Simulation summary

Compound & Space group & Theory & Result \\
\hline
Ni2AuSn & I4/mmm & DFT-PBEsol & cell volume V (Z = 4) 227.9 Å³ \\
Sr6CdHf(BO3)6 & R-3 & DFT-r2SCAN & unit cell volume (hexagonal axes, Z = 3) 1207 Å³ \\
3C-SiC & F-43m & DFT-PBE & volume of the conventional unit cell 83.46 Å³; number of formula units Z 4; volume per atom 10.43 Å³ \\
Rb2PuBr4Cl2 & C2/m & r2SCAN+U & unit cell volume (18 atoms) 624.2 Å³ \\